Simulation summary

## MgLaCuP2 in P3m1
r2SCAN meta-GGA results
formation energy: -1.06 eV atom⁻¹

## tetragonal MnPd2Ag in No. 139
r2SCAN meta-GGA results
formation energy: -0.30 eV atom⁻¹